When rock-salt lanthanum monosulfide (space group Fm3̄m, No. 225) ((001) biaxial strain, ε = -2%) is calculated with r2SCAN, the electron-phonon resistivity at 300 K is 16.0 uOhm cm. In experiments on unstrained LaS (NaCl type, Fm-3m), the resistivity is 30 μΩ cm.
We ran r2SCAN on NiWMoAl (space group F4̄3m, No. 216) (remark: doubtful: a missing or small moment may come from starting with too little spin, or none) and found that its electron-phonon resistivity at 300 K is 25.7 uOhm cm.
We ran r2SCAN on tungsten (space group Im3̄m, No. 229) ((001) biaxial strain, ε = -1%) and found that its electron-phonon resistivity at 300 K is 4.9 uOhm cm. In experiments on unstrained W (bcc, Im-3m), the resistivity is 5.3 μΩ cm (296 K).
We ran r2SCAN on Li2AuIn2 (space group I41/amd) and found that its electron-phonon resistivity at 300 K is 15.8 uOhm cm.